DFT results

Within r2SCAN, Ga2 La3 Pt4 [C2/m, #12] is found to have a principal component of the electric field gradient at the gallium site of 7.31 ×10²¹ V/m², a quadrupole asymmetry parameter for gallium of 0.29, a magnitude of the Ga quadrupole coupling constant of 30.2 MHz and a frequency of the uppermost Ga NQR line of 15.3 MHz.
Within r2SCAN, B1 Mn6 P1 [C2, #5] is found to have an average Mn Bader charge of 0.40 e, an average B Bader charge of -1.13 e and an average P Bader charge of -1.27 e.